1. YBiO$_2$(TeO$_3$) (Cm): r²SCAN volume 15.3 Å³ per atom
2. RaBaCu4As4 (Cmmm): r2SCAN, from the optical spectrum plasma energy of the free electrons 4.28 eV
3. Na$_2$TlSbS$_3$ (P2$_1$3): r2SCAN+rVV10 volume 24.6 Å³ per atom
4. orthorhombic FeV$_2$O$_4$: PBE+U density 4.70 g/cm³ [expt.: FeV2O4 (spinel, Fd-3m): density 4.89 g/cm³ (X-ray density)]